First-principles data

Within r²SCAN, Sc3Bi [Pm-3m] is found to have a density of 5.97 g/cm³, an energy above competing phases of 88 meV/atom, a cohesive energy of 4.00 eV/atom and a states at Fermi level of 0.70 per eV per atom.

Within r²SCAN, BaAu2H4 [P-3m1] is found to have a density of 8.36 g/cm³, a cohesive energy of 2.95 eV/atom and a states at Fermi level of 0.083 per eV per atom.

Within r2SCAN+U, Sr10Mn7Re8O44 [P-3] is found to have a density of 6.04 g/cm³, an energy above competing phases of 29 meV/atom and a states at Fermi level of 0.11 per eV per atom.

AlF3 [Imma] was studied in r²SCAN, where its density equals 2.92 g/cm³, its energy above competing phases equals 46 meV/atom and its cohesive energy equals 5.38 eV/atom. Measurements on AlF3 (R-3c) find a density of 3.197 g/cm³ (293 K) and a cohesive energy of 5.35 eV per atom (heats of formation).

Within r²SCAN, NbW3 [Fm-3m] (nonmagnetic calculation) is found to have a density of 16.40 g/cm³, a cohesive energy of 7.65 eV/atom and a states at Fermi level of 0.422 per eV per atom.

Within r²SCAN, Nb6O13 [C2/m] (nonmagnetic calculation) is found to have a density of 4.89 g/cm³, a cohesive energy of 6.75 eV/atom and a states at Fermi level of 0.336 per eV per atom.

NaLaTcH7 [P-42_1m] was studied in r²SCAN, where its density equals 3.94 g/cm³, its energy above competing phases equals -31 meV/atom and its cohesive energy equals 3.19 eV/atom.

Within r²SCAN, Mg2PdPtTe2 [P-4m2] is found to have a density of 7.82 g/cm³, a cohesive energy of 3.69 eV/atom and a states at Fermi level of 0.09 per eV per atom.

CoIr2Zn5 [Pbam] was studied in r2SCAN+rVV10, where its density equals 12.19 g/cm³, its energy above competing phases equals 79 meV/atom, its cohesive energy equals 3.73 eV/atom and its states at Fermi level equals 0.35 per eV per atom.

Within r²SCAN, Li2YBO4 [I-42m] is found to have a density of 4.18 g/cm³, an energy above competing phases of 83 meV/atom and a cohesive energy of 5.94 eV/atom.

Within r²SCAN, Mg2NCl [R-3m] is found to have a density of 2.92 g/cm³ and a cohesive energy of 3.76 eV/atom.

Within r2SCAN+rVV10, MnI2·4H2O [P4/m] is found to have a density of 2.95 g/cm³, an energy above competing phases of 19 meV/atom and a cohesive energy of 3.43 eV/atom.

Within r²SCAN, BaMgPb [P4/nmm] is found to have a density of 5.97 g/cm³, a cohesive energy of 2.83 eV/atom and a states at Fermi level of 0.08 per eV per atom.

BiScCl6 [P-6] was studied in r2SCAN+rVV10, where its density equals 3.70 g/cm³, its energy above competing phases equals 89 meV/atom and its cohesive energy equals 3.61 eV/atom.

Within r2SCAN+U, La3CdMn4O12 [R-3c] is found to have a density of 6.70 g/cm³, an energy above competing phases of 10 meV/atom and a states at Fermi level of 0.09 per eV per atom.

Within r2SCAN+rVV10, FrBa2BiAt2 [P-3m1] is found to have a density of 6.02 g/cm³.